{"compound": "Sb2Se3S", "space_group": "Cm, monoclinic", "method": "rVV10", "volume of the unit cell [Å³]": 662.2, "number of formula units Z": 4, "volume per atom [Å³]": 27.59}
{"compound": "Sc3HfSn2C2", "space_group": "P3m1", "method": "LDA", "volume of the unit cell [Å³]": 136.0, "number of atoms in the cell": 8}
{"compound": "CsLa(SO4)2", "space_group": "P-3", "method": "r2SCAN", "volume of the unit cell [Å³]": 226.3, "number of formula units Z": 1}
{"compound": "Sb(BF4)F4", "space_group": "P2_1/c, monoclinic", "method": "r2SCAN+rVV10", "volume of the unit cell (Z = 4) [Å³]": 548.0}
{"compound": "PdRh4Pt3Ag4", "space_group": "Cm, monoclinic", "method": "MACE-MPA-0 (machine-learned potential)", "volume of the unit cell (24 atoms) [Å³]": 378.1}
{"compound": "Ti3Cr3Si2", "space_group": "R32, rhombohedral", "method": "PBEsol", "volume of the unit cell (hexagonal axes) [Å³]": 310.1, "number of formula units Z": 3}
{"compound": "TiSiN2O", "space_group": "Cc, monoclinic", "method": "PBE", "volume of the unit cell (Z = 4) [Å³]": 288.1, "volume per atom [Å³]": 14.40}
{"compound": "FrCs3CuBr3", "space_group": "Amm2, orthorhombic", "method": "PBEsol", "volume of the unit cell [Å³]": 755.4, "number of formula units Z": 2}
{"compound": "Ta2VNi6Ga3", "space_group": "Cmcm, orthorhombic", "method": "r2SCAN", "volume of the unit cell (Z = 4) [Å³]": 627.4}
{"compound": "Ba2Bi2O5", "space_group": "P21/c", "method": "r2SCAN+rVV10", "volume of the unit cell (18 atoms) [Å³]": 330.3}
{"compound": "NiCuSn", "space_group": "P3m1, trigonal", "method": "SevenNet-0 (machine-learned potential)", "volume of the unit cell (6 atoms) [Å³]": 102.2}
{"compound": "LiBaBi", "space_group": "P4/nmm, tetragonal", "method": "PBEsol", "volume of the unit cell [Å³]": 188.5, "number of formula units Z": 2}
{"compound": "LuBi2O4Cl", "space_group": "P4/mmm, tetragonal", "method": "r2SCAN+D4", "volume of the unit cell (Z = 1) [Å³]": 129.7}
{"compound": "Cu2Bi2O2SSe", "space_group": "P4mm", "method": "rVV10", "volume of the unit cell [Å³]": 140.1, "number of atoms in the cell": 8}
{"compound": "vacancy-ordered double perovskite Cs2WCl6", "space_group": "Fm-3m, cubic", "method": "r2SCAN", "volume of the unit cell (Z = 4) [Å³]": 1090}
{"compound": "LBO (LiB3O5)", "method": "RPBE", "remark": "it relaxed far from the starting structure", "volume of the unit cell [Å³]": 362.9, "number of atoms in the cell": 36}
{"compound": "WMo3N4", "space_group": "Fdd2, orthorhombic", "method": "MACE-MPA-0 (machine-learned potential)", "volume of the unit cell [Å³]": 635.7, "number of formula units Z": 8, "volume per atom [Å³]": 9.933}
{"compound": "Ba3N", "space_group": "Cmme, orthorhombic", "method": "r2SCAN+D3(BJ)", "volume of the unit cell (16 atoms) [Å³]": 659.3}
{"compound": "TaV3O4(PO4)4", "space_group": "P4, tetragonal", "method": "r2SCAN+U", "volume of the unit cell [Å³]": 317.2, "number of formula units Z": 1}
{"compound": "Hg2OS", "space_group": "I-42d, tetragonal", "method": "r2SCAN", "volume of the unit cell [Å³]": 345.8, "number of formula units Z": 4}
{"compound": "LiRuO3", "space_group": "P2_1/c, monoclinic", "method": "PBEsol", "volume of the unit cell [Å³]": 291.3, "number of formula units Z": 4}
{"compound": "H8Mn3P2O12", "space_group": "P2_1/c, monoclinic", "method": "HSE06", "remark": "not the ground state", "volume of the unit cell [Å³]": 472.8, "number of formula units Z": 2}
{"compound": "CuAl2", "space_group": "I4/mmm, tetragonal", "method": "PET-MAD-S 1.6 (machine-learned potential)", "volume of the unit cell [Å³]": 84.86, "number of atoms in the cell": 6}
{"compound": "TaGa", "space_group": "Cmcm, orthorhombic", "method": "PET-OMAD-S (machine-learned potential)", "volume of the unit cell (8 atoms) [Å³]": 128.0}